DFT results

| crystal | space group | theory | result |
|---|---|---|---|
| Sc2Zr3Si4 | P21/c | r2SCAN | hull distance 36 meV atom⁻¹; atomisation energy per atom 5.74 eV/atom; DOS at the Fermi level 0.60 per eV per atom; bare linear specific-heat coefficient γb 12.69 mJ/(mol K²); density 4.63 g cm⁻³ |
| tetragonal Ba3In2O5Se | #123 | r2SCAN | Cv(50 K) 85 J/(mol K); Cv(100 K) 156 J/(mol K); Cv(200 K) 218 J/(mol K); Cv(298 K) 242 J/(mol K); Cv(600 K) 265 J/(mol K); Cv(1000 K) 271 J/(mol K) |
| L12 Pt3Zn | - | r2SCAN | hull distance 0.0 meV atom⁻¹; atomisation energy per atom 4.99 eV/atom; DOS at the Fermi level 0.91 per eV per atom; bare linear specific-heat coefficient γb 8.56 mJ/(mol K²); density 18.29 g cm⁻³; formation energy E_f calculated with spin–orbit coupling (SOC) -0.339 eV/atom |
| orthorhombic Ga2SiO5 | #58 | r²SCAN, quasi-harmonic to first order, at constant pressure, with the electrons' part, if any | constant-pressure heat capacity Cp at 300 K computed with the r2SCAN functional 136.8 J/(mol K) |